the monoclinic Mn3Cu (100) surface in C2/m, No. 12 (slab: large) was studied in DFT (r2SCAN), where its adsorption energy of H by r2SCAN equals -0.713 eV, its adsorption energy of CO by r2SCAN equals -1.72 eV and its adsorption energy of H less that of CO by r2SCAN equals 1.01 eV. nalipoite (NaLi2PO4) was studied in DFT (r2SCAN), where its electron Frohlich coupling equals 2.99, its electron polaron binding equals 202 meV, its electron polaron mass equals 1.1 m_e and its mean longitudinal polar phonon equals 65 meV. Within r²SCAN with HSE06 band edges, the point defect V_S in pirquitasite (AZTS) in I-4, No. 82 (remark: further charges may be stable) is found to have an emission width at 300 K (electron capture at charge +2) of 0.37 eV. Within DFT (r2SCAN), monoclinic AgCrTiS4 in P2, No. 3 is found to have an elastic constant (C44) of 7.6 GPa, an elastic constant (C55) of 11.0 GPa, an elastic constant (C66) of 46.0 GPa, an elastic constant (C15) of 3.2 GPa, an elastic constant (C25) of 4.8 GPa and an elastic constant (C35) of 9.7 GPa. monoclinic Sr23SiO24 in Cm, No. 8 was studied in a fit to the RPA's screening (on r²SCAN's bands), where its inverse range of the screening equals 1.35 Å⁻¹. tetragonal ordered Mg0.5Hg0.5S in P-4m2, No. 115 (P = 1 GPa) was studied in DFT (r2SCAN), where its volume equals 23.9 Å³/atom. Within DFT (r2SCAN), the neutral point defect V_Ga in rhombohedral ordered LiGa0.25Al0.75O2 in R-3m, No. 166 is found to have a change of the net moment by a vacancy of 3 μB. trigonal CaPdIrO6 in P-31c, No. 163 (temp. 300 K) was studied in DFT (r2SCAN), where its median speed (heat carriers along the best direction) equals 2.3 km/s and its median lifetime (heat carriers along the best direction) equals 13 ps.